Compound; Space group; Functional; Result
nickeline (nickel arsenide); P6_3/mmc; PET-OMat-S (machine-learned potential); "unit cell volume 57.50 Å³; number of atoms in the cell 4"
monoclinic ordered SnS1.5Te0.5; P2_1/m; PET-OMAD-S+D3(BJ) (machine-learned potential); cell volume V (12 atoms) 274.5 Å³
Sr4MgGa3; Pmm2; r2SCAN meta-GGA; unit-cell volume (Z = 1) 266.2 Å³
rhombohedral Au2NbSe; R-3m; vdW-DF3-opt2; "cell volume V (hexagonal axes, Z = 3) 247.4 Å³; volume per atom 20.62 Å³"